First-principles data

At the r2SCAN meta-GGA level, Mg₂RhBi (#123) shows a permittivity at 633 nm (ε1) of -12 and a permittivity at 633 nm (ε2) of 11.

At the r2SCAN meta-GGA level, AuRhSnS₃ (#63) (evaluated at temperature T = 300 K) shows a frequency below which heat is carried in 100 nm grains (50%) of 98 cm-1 and a frequency below which heat is carried in 100 nm grains (90%) of 211 cm-1.

At the r2SCAN+rVV10 level, InSnTe₃ (#12) shows a unscreened plasma energy of free electrons of 2.76 eV, a least unscreened plasma energy over polarisations of 1.52 eV, a lowest plasmon of 14.94 eV, a sunlight absorbed by an opaque piece of 55 %, a daylight through a 10 nm film of 25 % and a width of hyperbolic range of 0.34 eV.

At the r2SCAN+rVV10 level, Ti₉Te₁₆ (#10) shows an energy of formation of -0.84 eV/atom.

According to r2SCAN meta-GGA, Ba₃AcIr₂O₉ (#194) has a mean Bader basin volume (Ba) of 24.0 Å³, a mean Bader basin volume (Ac) of 20.9 Å³, a mean Bader basin volume (Ir) of 11.2 Å³ and a mean Bader basin volume (O) of 13.8 Å³.

According to r2SCAN+rVV10, Sr₂Fe₂O₅ (#55) has a shear modulus of 62 GPa and a Young's modulus of 159 GPa.

According to r2SCAN meta-GGA, Cs₆GaO₃ (#71) (wavelength: 555, thickness: 200) has a least plasma energy over polarisations of 1.42 eV, a ratio of the second-greatest to the greatest of the three principal plasma energies of 0.97, a width of the clear window above the lowest plasmon of 10.32 eV, a reflectance at 555 nm of 2 %, a plasmonic quality −ε1/ε2 at 555 nm of 0.00 and a lightness L* of 16.

According to DFT (PBEsol), Zn₂GaAl₃O₈ (#166) has an energy of formation of -2.48 eV/atom.

According to r2SCAN meta-GGA, WP2 (Cmc21) has a superconducting temperature at other mu star (0.10) of 0.00 K and a superconducting temperature at other mu star (0.16) of 0.00 K.

At the DFT (PBEsol) level, a neutral Mg_Fe center in Mg₂FeGa₃ (#194) (36-atom supercell, referenced to the pure elements) shows a defect formation energy of 0.66 eV.

According to r2SCAN meta-GGA, TaPd2 (Immm) (remark: metallic, and in good metals electrons carry most of the heat) has an electronic thermal conductivity by Wiedemann Franz at 300 K of 47 W/(m K), a bulk over shear modulus of 2.88, a longitudinal sound speed of 4.84 km/s, a transverse sound speed of 2.36 km/s, a mean sound speed of 2.65 km/s, a Debye temperature of 316 K and a minimum lattice thermal conductivity of 0.85 W/(m K).

According to r2SCAN+U+rVV10, RbCuAuBr₆ (#1) has a magnetisation of 0.041 T.